At the HSE06 with spin–orbit coupling level, BaGaAsO [P63mc] shows an intrinsic a-axis conductivity normalised by the relaxation time τ at 900 K of 0.00043 ×10¹⁸ per Ω m s.

According to r2SCAN shifted to the HSE06 gap with spin–orbit coupling, Sc3Cu3Bi4 [I-43d] has a coefficient of direct absorption for 589 nm light of 79 per μm and an ideal solar cell efficiency for a 0.5 μm thick absorber with direct absorption only of 9.3 %.